DFT results

Within PBE+U, CuZnVO4 (P4122) is found to have a magnetic moment of 0.00 μB/formula unit.

BaSr₂Fe₂N₄ (No. 2) was studied in DFT-r2SCAN, where its magnetic moment equals 0.00 μB/formula unit.

Rb₂CaO₂ (No. 122) was studied in DFT-r2SCAN, where its total magnetic moment equals 0.00 μB/formula unit.

BiMnO₂S (No. 42) was studied in rev-vdW-DF2, where its magnetic moment equals 0.00 μB/formula unit.

Within DFT-r2SCAN, PtTe2 (P-3m1) is found to have a total spin moment of 0.00 μB/formula unit.

Within DFT-r2SCAN, Sr₄In₃Ga₄Al₃Ge₁₃ (No. 218) is found to have a total spin moment of 0.00 μB/formula unit.

Within r2SCAN+rVV10, MoSCl (No. 216) is found to have a total spin moment of 0.00 μB per formula unit.

PaNp₄S₁₀ (No. 87) was studied in DFT-r2SCAN, where its total spin moment equals 0.00 μB per formula unit.